Computed values

With PBEsol, we obtain for Co2NCl (space group P3m1, trigonal) (remark: another spin order may be lower) a total spin moment of 1.26 μB/formula unit.

Calculations on GaAlF6 (space group C2/m) with r2SCAN yield a total spin moment of 0.00 μB/formula unit.

Calculations on CuGaBr4 (copper gallium bromide) (space group I-4, tetragonal) with r2SCAN+rVV10 yield a total spin moment of 0.00 μB/formula unit.

Calculations on Sc2GeS4 (space group Pnma, orthorhombic) with r2SCAN yield a total spin moment of 0.00 μB/formula unit.